Q: What does r2SCAN meta-GGA give for the (010) surface of Sc2Pt3Si5 (Cmc21) (remark: on (010), S next to Sc, H to Sc and Si)?
A: The ΔE‡_diss(H2S*, r²SCAN) is 0.25 eV, the E_ads(dissociated H2S, adjacent fragments, r2SCAN) is -0.63 eV and the r2SCAN transition-state energy for H2S dissociation is -0.249 eV.